Computed values

| Crystal | Space group | Method | Result |
|---|---|---|---|
| TiWTaAl | F-43m, #216 | DFT (PBEsol) | volume of the unit cell (Z = 4) 255.6 Å³ |
| Y2RuIr3P4 | P-4m2 | r2SCAN meta-GGA | conventional cell volume 160.1 Å³; number of formula units Z 1 |
| brownmillerite Sr2In2O5 | Ima2, #46 | DFT (PBE) | cell volume (36 atoms) 590.4 Å³ |
| Zn2STe | P3m1, #156 | DFT (PBEsol) | cell volume 93.72 Å³; number of formula units Z 1 |
| FeZrF6 | Fm-3m, #225 | PET-OMat-S (machine-learned potential) | volume of the unit cell 556.3 Å³; number of formula units Z 4 |
| Na2Al4O7 | P-3 | DFT (PBEsol) | cell volume 134.7 Å³; number of atoms in the cell 13; volume per atom 10.36 Å³ |
| Na2CaTeBr2 | Ibam, #72 | r2SCAN meta-GGA | cell volume 1392 Å³; number of formula units Z 8; volume per atom 28.99 Å³ |
| Li2CaMgGa2N4 | Pc | HSEsol | unit cell volume 214.6 Å³; number of atoms in the cell 20 |
| BaAu2SiSe2Te2 | C2, #5 | r2SCAN+D3(BJ)-ATM | conventional cell volume 481.1 Å³; number of atoms in the cell 16; volume per atom 30.07 Å³ |
| anatase TiO2 | - | vdW-DF3-opt2 | cell volume V 137.2 Å³; number of formula units Z 4; volume per atom 11.43 Å³ |
| Cs3KAu2AsP | Pm, #6 | OFR2 | volume of the unit cell 264.7 Å³; number of formula units Z 1; volume per atom 33.09 Å³ |
| ThTaN3 | Pnma, #62 | HSE06 hybrid DFT | cell volume V 268.6 Å³; number of atoms in the cell 20; volume per atom 13.43 Å³ |
| SrPbZr2O6 | I-42m, #121 | SevenNet-0 (machine-learned potential) | cell volume V (20 atoms) 290.1 Å³ |
| Sc4GaC2S | P-6m2 | r2SCAN meta-GGA | unit cell volume (Z = 1) 131.4 Å³ |
| Hf2PdCu3 | P4mm, #99 | r2SCAN meta-GGA | unit cell volume 92.44 Å³; number of formula units Z 1 |
| Sr4Ni5Pd3Sn2Ge6 | Fmm2, #42 | MACE-MPA-0 (machine-learned potential) | unit cell volume (80 atoms) 1564 Å³ |
| ReO3-type ScF3 | - | r2SCAN meta-GGA | unit-cell volume 65.44 Å³; number of formula units Z 1 |
| AlBN2 | P-6m2, #187 | vdW-DF-cx | unit cell volume (4 atoms) 42.95 Å³; volume per atom 10.74 Å³ |
| PbPt2S2Te | P-4m2 | DFT (PBE) | volume of the conventional unit cell 301.3 Å³; number of formula units Z 2 |
| TiNb2Mo5 | I4/mmm | r2SCAN meta-GGA | conventional cell volume (Z = 2) 258.6 Å³ |
| TaVMoWO11 | R3m | PET-MAD-S 1.6+D3(BJ) (machine-learned potential) | cell volume V (hexagonal axes) 654.2 Å³; number of formula units Z 3 |
| Rh2CuAl | Fm-3m, #225 | HSE06 hybrid DFT | unit-cell volume 206.9 Å³; number of formula units Z 4 |
| NbW | Pm-3m, #221 | r2SCAN meta-GGA | cell volume (2 atoms) 33.60 Å³; volume per atom 16.80 Å³ |
| Ni3Si | P63/mmc, #194 | r2SCAN-L | unit cell volume 84.88 Å³; number of atoms in the cell 8 |